Formula & Space group & Case & measured & Method & Remark & Result \\
\hline
L12 ZrAl₃ & - & spin-orbit: if heavy & - & anisotropic Eliashberg theory in r2SCAN & - & anisotropic Eliashberg Tc with the r2SCAN functional (incl. SOC correction, if any) 0.7 K \\
NaPb₂PuO₆ (sodium lead plutonium oxide) & #146 & - & - & r2SCAN shifted to the HSE06 gap & - & n∞ 2.38; ion-clamped dielectric constant 5.67; RI at 589 nm 2.57; long-wavelength Δn 0.090; Δn at 589 nm 0.130; direct absorption edge (α = 1 μm⁻¹) 2.55 eV \\
Sr₂BN₂F & #62 & p-type carriers & - & HSE06 + spin-orbit coupling & - & Seebeck coefficient S at T = 300 K and doping concentration 1e+18 cm⁻³ 532 μV K⁻¹; Seebeck coefficient S at T = 300 K and doping concentration 1e+19 cm⁻³ 336 μV K⁻¹; Seebeck coefficient S at T = 300 K and doping concentration 1e+20 cm⁻³ 155 μV K⁻¹; Seebeck coefficient S at T = 300 K and doping concentration 1e+21 cm⁻³ 35 μV K⁻¹ \\
CaMo₂B₆ (calcium molybdenum boride) & #71 & - & - & DFT-r2SCAN & - & number of electrons in occupied 4d states per Mo atom 5.1; occupied Mo 4d band centre relative to EF -3.74 eV; number of electrons in occupied 2p states per B atom 2.5; occupied B 2p band centre relative to EF -4.67 eV \\
LaY3B24 & P4/mmm & - & - & DFT-r2SCAN & - & interband ε2 at 0.5 eV 9.8; interband ε2 at 0.75 eV 2.5; interband ε2 at 1 eV 1.3; interband ε2 at 1.25 eV 0.88; interband ε2 at 1.5 eV 0.68; interband ε2 at 2 eV 0.78 \\
CuZnO₂ (copper zinc oxide) & #131 & temperature: 300 & - & DFT-HSE06 & - & proportion of heat-carrying phonon scattering due to 4-phonon interactions at 300 K (Peierls-Boltzmann equation, HSE06 hybrid functional) 8.4 %; phonon mean free path at which the normalized cumulative κL reaches 0.5 (BTE with HSE06, T = 300 K) 50.5 nm; κL enhancement of the isotopically pure crystal over natural abundance at 300 K in HSE06 5.8 % \\
La₄Y₄SnGe₃O₂ & #38 & - & - & DFT-PBEsol & - & formation energy from the elements -1.48 eV per atom \\
8H-SiC & #186 & at 6 GPa & SiC (8H, P63mc) at ambient pressure: a = 3.079, c = 20.147 Å (300 K); SiC (hexagonal, P63mc) at ambient pressure: density 3.2 g/cm³ (300 K) & DFT-r2SCAN & - & unit-cell parameter a 3.053 Å; c 19.97 Å; calculated density 3.304 g/cc; average nearest-neighbor distance 1.870 Å; min. Si–1NN distance 1.869 Å; longest Si–X distance (X = first-shell neighbor) 1.877 Å \\
IrAsP & #14 & - & - & DFT-r2SCAN & - & number of electrons in occupied 5d states per Ir atom 7.8; VBM-referenced center of mass of the occupied Ir 5d partial DOS -3.55 eV; number of electrons in occupied 4s states per As atom 1.6; VBM-referenced center of mass of the occupied As 4s partial DOS -11.54 eV; number of electrons in occupied 4p states per As atom 3.3; VBM-referenced center of mass of the occupied As 4p partial DOS -4.16 eV \\
ZnSbO₂Cl & #11 & atoms: as cut & - & G0W0@r2SCAN & - & one-shot GW band gap 4.61 eV \\
GeAs₂ & #113 & (001) slab & - & DFT-r2SCAN & - & valence band maximum below the vacuum level 5.60 eV \\
Zr₄O₇(O₂) & #1 & - & - & DFT-r2SCAN & - & rigidity modulus 87 GPa; Young's modulus 227 GPa \\
BaSrInNbO₆ & #216 & - & - & DFT-r2SCAN & - & maximum electronic contribution to the Pockels coefficient 0.08 pm/V; refractive index 2.095 \\
Al₇P₆Sb & #8 & - & - & DFT-PBEsol & - & cell volume per atom 21.5 Å^3/atom \\
cubic NaWO₃ & - & - & - & r2SCAN+U & - & net magnetization 0.00 μ_B/atom \\
amorphous Co₄₉Fe₄₀Hf₁₁ & - & - & - & DFT-r2SCAN & a learned potential made the glass; this method failed its lab check & lattice thermal conductivity κL at 300 K 0.73 W/mK \\
Sr₄Ti₃VO₁₂ (strontium titanium vanadium oxide) & #139 & - & - & r2SCAN+U & - & average QTAIM charge of Sr 1.63 e; average QTAIM charge of Ti 2.37 e; average QTAIM charge of V 2.23 e; average QTAIM charge of O -1.32 e \\
C₆H₁₄O₅ & #5 & - & - & r2SCAN+D3(BJ) & - & theoretical direct band gap 6.571 eV \\
CsBaRhH₆ (cesium barium rhodium hydride) & #216 & - & - & DFT-r2SCAN & - & energy above the hull (EAH) 7 meV/atom; cohesive energy per atom 2.98 eV per atom; calculated density 4.29 g/cc \\
ordered Cd₀.₅Zn₀.₅Te & #8 & Hᵢ, in the growth that favours it most & - & r2SCAN+rVV10 with HSE06 band edges & - & formation energy in the +1 charge state with the Fermi level at the valence band maximum 1.22 eV; formation energy in the -1 charge state with the Fermi level at the valence band maximum 3.03 eV \\
W₂Mo₂S₅Te₃ & #156 & -1.6% uniaxial strain along [11-20] & - & DFT (LDA) & - & theoretical band gap 0.15 eV \\
LiVN₂ (lithium vanadium nitride) & #33 & - & - & DFT-r2SCAN & - & rigidity modulus 51 GPa; Young's modulus 128 GPa \\
intermetallic Sc₄Pd₂AgAu & #166 & - & - & DFT-r2SCAN & - & theoretical electronic band gap Eg with SOC included 0.00 eV \\
C₂₂H₃₀O₄S₂Si₂ & #2 & - & - & r2SCAN+rVV10 & - & mean atoms-in-molecules (AIM) basin volume for H 6.5 Å³; mean atoms-in-molecules (AIM) basin volume for Si 4.5 Å³; mean atoms-in-molecules (AIM) basin volume for C 13.0 Å³; mean atoms-in-molecules (AIM) basin volume for O 18.2 Å³; mean atoms-in-molecules (AIM) basin volume for S 6.9 Å³ \\
intermetallic CaPdAu₂ & #166 & - & - & DFT-r2SCAN & - & Ca 3d partial density of states at the Fermi level per eV per Ca atom 0.20; Pd 4d partial density of states at the Fermi level per eV per Pd atom 0.18; Au 5d partial density of states at the Fermi level per eV per Au atom 0.070 \\
intermetallic Mg₂Pt₃Ga₂ & #166 & - & - & DFT-r2SCAN & - & reflectance at 450 nm 51 %; reflectance at 550 nm 61 %; reflectance at 633 nm 63 %; reflectance at 650 nm 62 % \\
ScIrGe (scandium iridium germanide) & #62 & - & - & HSE06 + spin-orbit coupling & - & Seebeck tensor component Saa at 300 K without doping -57 μV K⁻¹; Seebeck tensor component Saa at 600 K without doping -104 μV K⁻¹; Seebeck tensor component Saa at 900 K without doping -134 μV K⁻¹; Seebeck tensor component Sbb at 300 K without doping -35 μV K⁻¹; Seebeck tensor component Sbb at 600 K without doping -40 μV K⁻¹; Seebeck tensor component Sbb at 900 K without doping -38 μV K⁻¹ \\
Sr2NiF7 & P21/c & - & - & r2SCAN+U & - & cell volume per atom 13.4 Å^3/atom \\
Tl(0001) on TaSi2(10−11) (C40 structure) & - & - & - & r2SCAN+rVV10 & - & interfacial cleavage energy 1.35 J m-2; work of adhesion Wad (at most 2γ_metal) 0.94 J m-2; contact angle 0 degrees; interlayer distance at the interface 2.02 Å \\
La2Pd2O5 & P42/m & electrons & - & HSE06 + spin-orbit coupling & - & Seebeck coefficient S at T = 900 K and doping concentration 1e+18 cm⁻³ -737 μV K⁻¹; Seebeck coefficient S at T = 900 K and doping concentration 1e+19 cm⁻³ -539 μV K⁻¹; Seebeck coefficient S at T = 900 K and doping concentration 1e+20 cm⁻³ -343 μV K⁻¹; Seebeck coefficient S at T = 900 K and doping concentration 1e+21 cm⁻³ -158 μV K⁻¹ \\
In₃Se₂S₂ & #12 & - & - & r2SCAN+rVV10 & - & In 5s partial density of states at the Fermi level per eV per In atom 0.18; In 5p partial density of states at the Fermi level per eV per In atom 0.051; Se 4p partial density of states at the Fermi level per eV per Se atom 0.099; S 3p partial density of states at the Fermi level per eV per S atom 0.098 \\
HfWSi & Pnma & - & - & PET-OMat-S (machine-learned potential) & - & lowest optical-branch frequency at the BZ center (negative for an imaginary mode) 98.82 cm-1 \\